Compound & Space group & Theory & Result \\
\hline
Ag2TeO4 & Pbam & DFT (r2SCAN) & Pugh's ratio B/G 5.85; longitudinal speed of sound 4.15 km/s; transverse elastic wave velocity vt 1.55 km/s; average speed of sound 1.76 km/s; Debye temperature (ΘD) 220 K; minimum lattice thermal conductivity κ_min 0.71 W m-1 K-1 \\
GeSb2Te4(0001)/KInTe2(100) stack & - & r2SCAN+rVV10 with HSE06 band edges & VBO (film relative to the substrate) 1.05 eV; CBO (film relative to the substrate) -0.327 eV \\